Computed values

crystal; symmetry; case; method; result
CuAgSc2; Cmcm; -; r2SCAN meta-GGA; cell volume per atom 18.5 A^3/atom
Al4GeO8; C2/m; -; HSE06 hybrid DFT; "calculated direct band gap 6.01 eV; calculated band gap including spin-orbit coupling 5.95 eV"
AlPt2; Pmma; -; r2SCAN meta-GGA; bulk modulus 228 GPa
La2Ba2O5; Pnma; temperature: 300 K; r2SCAN meta-GGA; "frequency at 50% cumulative lattice thermal conductivity for 100 nm grains 46 cm⁻¹; frequency at 90% cumulative lattice thermal conductivity for 100 nm grains 235 cm⁻¹"